Computed values

Compound & Space group & Case & Theory & Remark & Result \\
\hline
NbAs & #129 & at the lattice parameters of HfAs & AM05 & - & density of states within about 0.2 eV of the Fermi level 0.777 states/eV per atom; mean Fermi velocity 4.213 10⁵ m/s \\
Ni5InP & P4/mmm & - & HSE06 & - & density of states within about 0.2 eV of the Fermi level 0.131 states/eV per atom \\
Rh$_{3}$Ga$_{2}$Al$_{2}$ & #166 & (0001) surface plane, 20.2 Å thick film & HISS+SOC & - & density of states within about 0.2 eV of the Fermi level 0.377 states/eV per atom \\
In$_{2}$AlN$_{2}$Sb & #156 & - & HSE06 & doubtful & density of states within about 0.2 eV of the Fermi level 0.153 states/eV per atom \\
Cd$_{4}$SnTe$_{5}$ & #139 & - & rev-vdW-DF2 & - & density of states within about 0.2 eV of the Fermi level 0.345 states/eV per atom \\
VTaCB & #187 & - & LDA & - & density of states within about 0.2 eV of the Fermi level 0.348 states/eV per atom; mean Fermi velocity 4.255 10⁵ m/s \\
CaLaAgGa & #216 & - & LDA & - & density of states within about 0.2 eV of the Fermi level 0.666 states/eV per atom; mean Fermi velocity 4.474 10⁵ m/s \\
RuAu$_{2}$O$_{5}$ & #107 & - & r2SCAN-L & - & density of states within about 0.2 eV of the Fermi level 0.248 states/eV per atom \\
WMo$_{2}$Co$_{2}$ & #107 & - & HSE06 & - & density of states within about 0.2 eV of the Fermi level 0.346 states/eV per atom; spin polarisation near the Fermi level -13.35 %; largest spin moment on one atom 1.550 μB \\
W$_{2}$Si$_{3}$C$_{5}$ & #44 & [010] axis strained uniaxially by +1.5% & mBEEF & - & density of states within about 0.2 eV of the Fermi level 0.366 states/eV per atom \\
Co2PtCu & P4mm & - & LDA & - & density of states within about 0.2 eV of the Fermi level 0.880 states/eV per atom; mean Fermi velocity 3.459 10⁵ m/s; spin polarisation near the Fermi level -46.02 %; largest spin moment on one atom 1.633 μB; magnetocrystalline anisotropy (positive for an easy axis) 0.053 meV/atom; magnetocrystalline anisotropy per volume (positive for an easy axis) 0.736 MJ/m³ \\
ZrNb$_{2}$Mo$_{3}$ & #123 & - & r2SCAN & - & density of states within about 0.2 eV of the Fermi level 1.007 states/eV per atom; Drude plasma energy (mean over directions) 7.042 eV; Drude plasma energy (in the basal plane) 7.508 eV; Drude plasma energy (along c) 6.003 eV; resistivity times mean free path, ρλ (mean over directions) 6.542 10⁻¹⁶ Ω m²; resistivity times mean free path, ρλ (in the basal plane) 5.761 10⁻¹⁶ Ω m² \\
Ti$_{3}$Cu$_{2}$Al & #123 & - & TM & - & density of states within about 0.2 eV of the Fermi level 1.036 states/eV per atom \\
V3Ru & Fm-3m & - & PBEsol & - & density of states within about 0.2 eV of the Fermi level 0.554 states/eV per atom; mean Fermi velocity 4.963 10⁵ m/s; Drude plasma energy (mean over directions) 6.000 eV; resistivity times mean free path, ρλ (mean over directions) 8.426 10⁻¹⁶ Ω m² \\
TaTcIrAl & P42/mmc & - & PBEsol & - & density of states within about 0.2 eV of the Fermi level 0.139 states/eV per atom \\
AsSeO & I4/mmm & - & r2SCAN & - & density of states within about 0.2 eV of the Fermi level 0.087 states/eV per atom \\
TaRh3Co3Al & Amm2 & +1.5% shear strain between [001] and [010] & HSE06 & - & density of states within about 0.2 eV of the Fermi level 0.482 states/eV per atom; energy relative to the unstrained cell 1.122 meV/atom; shear stress 1.870 GPa \\
CuSnS$_{3}$ & #148 & [0001] axis strained uniaxially by -1.5% & rSCAN & - & density of states within about 0.2 eV of the Fermi level 0.691 states/eV per atom \\
BaRh$_{2}$B$_{2}$ & #139 & - & rMS-RPBEl & - & density of states within about 0.2 eV of the Fermi level 0.239 states/eV per atom \\
Hf$_{4}$NbC$_{4}$ & #87 & (001) in-plane biaxial strain of -1% & TPSS & - & density of states within about 0.2 eV of the Fermi level 0.451 states/eV per atom \\
NbIrLi & #189 & at the lattice parameters of NbIrZn & r2SCAN & doubtful & density of states within about 0.2 eV of the Fermi level 0.785 states/eV per atom \\
Mg2PH & R-3m & - & LDA & - & density of states within about 0.2 eV of the Fermi level 0.064 states/eV per atom; elastic constant C11 106.2 GPa; elastic constant C12 64.97 GPa; elastic constant C13 63.19 GPa; elastic constant C33 65.89 GPa; elastic constant C44 74.44 GPa \\
A15 V$_{3}$Ir & - & (111)-plane biaxial strain: +3.6%, cell clamped out of plane & mTASK & - & density of states within about 0.2 eV of the Fermi level 0.442 states/eV per atom \\
Ru4Cu & Immm & -1.2% biaxial strain in the (001) plane & PBEsol & - & density of states within about 0.2 eV of the Fermi level 0.989 states/eV per atom; energy relative to the unstrained cell 7.326 meV/atom; mean in-plane stress, positive in tension -7.571 GPa \\
Co$_{3}$Ni$_{2}$AgIn$_{2}$ & #160 & - & HSE06 & - & density of states within about 0.2 eV of the Fermi level 0.277 states/eV per atom; spin polarisation near the Fermi level -16.82 %; largest spin moment on one atom 1.995 μB \\
V$_{3}$Al & #123 & (1 1 0) surface plane, 4.3 Å thick film & LDA & - & density of states within about 0.2 eV of the Fermi level 1.520 states/eV per atom \\
MnNi$_{5}$ & #187 & - & revTPSS & - & density of states within about 0.2 eV of the Fermi level 1.731 states/eV per atom; spin polarisation near the Fermi level -50.00 %; largest spin moment on one atom 2.253 μB \\
HfTe & #187 & (11$\bar{2}$0) surface plane, 9.2 Å thick film & HSE06 & - & density of states within about 0.2 eV of the Fermi level 0.385 states/eV per atom \\
Nb$_{2}$Ti$_{3}$V$_{4}$ & #164 & - & HSE06 & - & density of states within about 0.2 eV of the Fermi level 0.695 states/eV per atom \\
CaPd$_{4}$In$_{2}$ & - & (100) slab, slab thickness of about 8 Å, surface indexed in the ordered cell & r2SCAN & doubtful & density of states within about 0.2 eV of the Fermi level 0.444 states/eV per atom \\
LaSc$_{2}$Ga$_{3}$ & #123 & (001) in-plane biaxial strain of -0.8% & WC & - & density of states within about 0.2 eV of the Fermi level 0.518 states/eV per atom \\
CaLiAl & P-62m & on the lattice of CaMgAl & TM & doubtful & density of states within about 0.2 eV of the Fermi level 0.979 states/eV per atom \\